Simulation summary

compound, space group, theory, result
SiGe9, R3m, SevenNet-0 (machine-learned potential), cell volume (hexagonal axes) 698.6 Å³; number of atoms in the cell 30; volume per atom 23.29 Å³
Nb2InC MAX phase, P63/mmc, PET-OMAD-S (machine-learned potential), cell volume (8 atoms) 124.0 Å³; volume per atom 15.51 Å³